At the vdW-DF-cx level, PtIn2 [I4/mcm] shows a cell volume of 243.5 Å³, a number of atoms in the cell of 12 and a volume per atom of 20.29 Å³.
According to DFT (r2SCAN), YNa₂KBr₆ [R3, #146] has a cell volume (hexagonal axes, Z = 3) of 991.0 Å³.
According to hybrid DFT (HSE06), InAlGe₂O₇ [Imma, #74] has a cell volume (Z = 4) of 430.8 Å³.
According to DFT (PBE), AlGa₃In₂P₆ [Pm, #6] has a cell volume of 271.3 Å³ and a number of formula units Z of 1.